First-principles data

formula & symmetry & theory & remark & result \\
\hline
TaMoSe3Te & P3m1 & rVV10 & - & conventional cell volume (6 atoms) 140.1 Å³ \\
Hf2PdAl3 & P63/mmc & DFT-r2SCAN & - & conventional cell volume (12 atoms) 202.6 Å³ \\
SnCSi2O8 & No. 5 & DFT-PBE & - & conventional cell volume (Z = 2) 305.7 Å³ \\
AuCuFe2O4 & No. 187 & DFT-PBEsol & doubtful: it relaxed to a cell whose proportions differ from the given one's by over 8% & conventional cell volume 82.45 Å³; number of atoms in the cell 8; volume per atom 10.31 Å³ \\
Hf3STe3Se2 & P1 & r²SCAN+D3(BJ) & - & conventional cell volume (Z = 1) 252.7 Å³ \\
BPO4 & No. 216 & DFT-PBEsol & - & conventional cell volume 320.5 Å³; number of formula units Z 4 \\
Li2SnI6 & No. 148 & PET-OMAD-S+D3(BJ) (machine-learned potential) & - & conventional cell volume (hexagonal axes, 27 atoms) 816.3 Å³ \\
Zr3TiBi2As2 & No. 156 & DFT (LDA) & - & conventional cell volume 169.9 Å³; number of formula units Z 1 \\
C2H4O6P2Sn2 & No. 14 & r²SCAN+rVV10 & - & conventional cell volume (32 atoms) 389.4 Å³ \\
MgSiAs2 & No. 33 & PET-OMat-S (machine-learned potential) & - & conventional cell volume (16 atoms) 387.3 Å³; volume per atom 24.20 Å³ \\
Pb5S2SeTe2 & No. 107 & LAK & - & conventional cell volume 673.7 Å³; number of formula units Z 2; volume per atom 33.68 Å³ \\
NbN & No. 109 & DFT-PBE & - & conventional cell volume 87.54 Å³; number of formula units Z 4 \\